DFT results

DFT-r2SCAN run on Sc₂RhIrGa₄ (Amm2) finished: spectral extent of optical hyperbolicity = 0.00 eV, average interband dielectric loss factor ε″ over the 800–2500 nm band = 29
DFT-PBEsol run on SrCuNiP₂ (I4̄m2) finished: bulk resistivity at room temperature = 17.7 μΩ-cm
DFT-HSE06 run on BaAgTeF (P4/nmm) finished: computed Eg = 2.52 eV
HSE06 with spin–orbit coupling run on wurtzite BAs (P63mc) finished: undoped electrical conductivity over relaxation time at 900 K = 0.00022 ×10¹⁸ per Ω m s
DFT-r2SCAN run on Mg₂CoIn (Cmcm) finished: size of the Co NMR quadrupolar coupling CQ = 28.6 MHz, highest nuclear quadrupole resonance frequency of cobalt = 5.98 MHz, principal EFG component Vzz at the In site = 20.3 ×10²¹ V/m², η of the EFG at In = 0.36, size of the In NMR quadrupolar coupling CQ = 379 MHz, highest nuclear quadrupole resonance frequency of indium = 62.5 MHz
DFT-HSE06 run on Se₂S (C2), selenium vacancy defect (Vac_Se) (remark: From another starting structure this defect rearranged the whole cell, so a lower form exists, its energies are upper limits, and its levels may be wrong) finished: charge-state transition level (+/0) referenced to the VBM = 0.57 eV, charge-state transition level (+/0) under the CBM = 1.48 eV, charge-state transition level (0/−) referenced to the VBM = 0.72 eV, charge-state transition level (0/−) under the CBM = 1.32 eV, charge-state transition level (−/2−) referenced to the VBM = 1.47 eV, charge-state transition level (−/2−) under the CBM = 0.58 eV
DFT-HSE06 run on FeVTe₂ (Pmna) finished: computed Eg = 0.30 eV
DFT-PBEsol run on K₂Na₂PbO₄ (C2/m) finished: minimum optical phonon frequency ω_min at the Γ point (imaginary modes negative) = 93.10 cm⁻¹
DFT-HSE06 run on Hf₂Fe₃Sn (P6₃/mmc), (101̄0) face, film thickness 4.4 Å finished: computed Eg = 0.00 eV
r2SCAN shifted to the HSE06 gap run on CaYCuSeS2 (Cmcm) finished: static refractive index n(0) = 2.48, ε∞ = 6.15, index of refraction n for 589 nm light = 2.65, birefringence in the long-wavelength limit = 0.064, double refraction for 589 nm light = 0.069, E_onset (direct absorption, α = 1/μm) = 2.73 eV
DFT-HSE06 run on ZrCuSiAs-type LaZnAsO, Zn 2p3/2 core-level photoemission finished: binding energy below the valence band edge = 1019.00 eV
DFT-r2SCAN run on Ti2AuZn2 (P4/mbm) finished: occupation n_3d per Ti atom = 3.1, occupied Ti 3d band centre relative to EF = -1.39 eV, occupation n_5d per Au atom = 9.6, occupied Au 5d band centre relative to EF = -5.03 eV, occupation n_3d per Zn atom = 9.9, occupied Zn 3d band centre relative to EF = -7.52 eV
r2SCAN with spin–orbit coupling run on calcite-type NaNO₃, free holes (remark: The holes are so heavy that they may hop rather than move in bands, which the calculation assumes) finished: Seebeck coefficient α for a doping density of 1e+18/cm³ at 600 K = 912 uV/K, Seebeck coefficient α for a doping density of 1e+19/cm³ at 600 K = 714 uV/K, Seebeck coefficient α for a doping density of 1e+20/cm³ at 600 K = 515 uV/K, Seebeck coefficient α for a doping density of 1e+21/cm³ at 600 K = 315 uV/K
DFT-r2SCAN run on LaIn₅ (Immm) finished: bulk modulus B0 = 51 GPa
DFT-r2SCAN run on Ni5Cu4 (I4/mmm) finished: shear modulus G = 76.8 GPa, modulus of elasticity = 204 GPa, transverse contraction ratio = 0.32, crystal density = 9.30 g/cm³, hydrostatic bulk modulus = 194 GPa, A^U = 1.4
r2SCAN with spin–orbit coupling run on KZn₄P₃ (R3̄m) (remark: The undoped crystal's own electrons and holes change the coefficient by 10 μV/K or more up to 10¹⁸ per cm³ at 600 K and up to 10¹⁹ at 900 K, and the second set's often at heavier doping and lower temperature too. Those values, of which some even have their sign reversed, hang on the gap, and on giving electrons and holes the same relaxation time. r2SCAN usually makes a gap too narrow. HSE06 gives these bands a gap of 1.17 eV) finished: undoped Seebeck coefficient α at 600 K (scattering rate ∝ DOS) = 93 uV/K